Simulation summary

Q: What does PET-OMAD-S (machine-learned potential) give for intermetallic TaAl4 (space group C2/m)?
A: The conventional cell volume is 165.4 Å³ and the number of atoms in the cell is 10.

Task: estimate the HSE12s result for TiZnIn (space group P63/mmc).
Answer: conventional cell volume 105.7 Å³, number of formula units Z 2 and volume per atom 17.62 Å³